| Compound | Space group | Case | Method | Remark | Result |
|---|---|---|---|---|---|
| Mg5AgAu4 | P4/mmm | - | r2SCAN meta-GGA | - | rigidity modulus 33.5 GPa; modulus of elasticity 89.1 GPa; Poisson coefficient 0.33; volumetric mass density 9.60 g/cm³; hydrostatic bulk modulus 87.3 GPa; Ranganathan–Ostoja-Starzewski anisotropy index 2.4 |
| CoInSn | Fddd | - | HSE06 hybrid DFT | - | computed E_g 0.00 eV |
| trigonal AlSiCN | P3m1, trigonal | (112̄0) surface plane | r2SCAN meta-GGA | - | surface energy γ 2.66 J/m2 |
| trigonal SiC | P3m1, trigonal | Si monovacancy, Wyckoff site 1b, x = 1/3, y = 2/3, z = 0.2 | r2SCAN with HSE06 band edges | - | (2+/+) CTL above the VBM 1.37 eV; (2+/+) CTL below the CBM 1.26 eV; (−/2−) CTL above the VBM 2.52 eV; (−/2−) CTL below the CBM 0.11 eV |
| K2Cu2PaS4 | C2/m | - | r2SCAN meta-GGA | - | minimum Cu–S interatomic distance 2.32 Å; minimum Pa–S interatomic distance 2.73 Å; minimum K–S interatomic distance 3.19 Å |
| trigonal ZnCdSe₂ | P3m1, trigonal | Se-on-Cd antisite | r2SCAN+rVV10 with HSE06 band edges | further charges may be stable | zero-phonon line energy E_ZPL for capture of an electron by the defect with charge +1 1.22 eV; relaxation energy E_rel (electron capture, initial charge +1) 0.49 eV; mean phonon energy ħω for electron capture at q = +1 21 meV; lower bound on the Huang–Rhys factor S for electron capture in charge state +1 23.2; classical ΔE_b for nonradiative electron capture at charge +1 0.28 eV; peak emission energy E_em for electron capture at charge +1 (if radiative) 0.74 eV |
| orthorhombic Y₂OSe₂ | Ibam, orthorhombic | - | r2SCAN meta-GGA | - | rigidity modulus 37.8 GPa; modulus of elasticity 99.1 GPa; Poisson coefficient 0.31; volumetric mass density 5.48 g/cm³; hydrostatic bulk modulus 84.6 GPa; Ranganathan–Ostoja-Starzewski anisotropy index 0.58 |
| Sr2ZrSnO6 | Fm-3m | - | r2SCAN meta-GGA | - | E_form -3.02 eV per atom |